Simulation summary

monoclinic V₃MnOs₂Be₂ in C2 by r²SCAN => cell volume V 192.5 Å³, number of formula units Z 2
hexagonal V₄Ge₂C₃ in P6₃/mmc by r²SCAN => cell volume V (Z = 2) 201.2 Å³
triclinic Li₄Fe₂SiO₇ in P1̄ by r2SCAN+U => cell volume V (14 atoms) 117.6 Å³
tetragonal CsNaCo₄As₄ in P4/mmm by r²SCAN => cell volume V 191.1 Å³, number of atoms in the cell 10
monoclinic Au₇Ni₃ in C2/m by r²SCAN => cell volume V 309.5 Å³, number of atoms in the cell 20
trigonal BaMg₂CoH₈ in P3̄m1 by r²SCAN => cell volume V 122.6 Å³, number of formula units Z 1, volume per atom 10.22 Å³
tetragonal Al₂BP₃ in I4̄m2 by PET-OMat-S (machine-learned potential) => cell volume V (12 atoms) 211.0 Å³, volume per atom 17.58 Å³
monoclinic LaMnOTe₂ in C2/m by PBEsol => cell volume V (Z = 4) 437.4 Å³, volume per atom 21.87 Å³
tetragonal SrPt₂Si₂ in P4/nmm by r2SCAN+rVV10 => cell volume V 181.3 Å³, number of formula units Z 2
orthorhombic BaCu₂O₄ in Cmmm by r2SCAN+rVV10 => cell volume V 214.5 Å³, number of atoms in the cell 14
trigonal Cs₂RbScAs₂O₆ in P3̄m1 by r²SCAN => cell volume V 225.7 Å³, number of formula units Z 1
tetragonal Sr₃CaRu₄P₄ in I4mm by PBEsol => cell volume V 544.8 Å³, number of formula units Z 2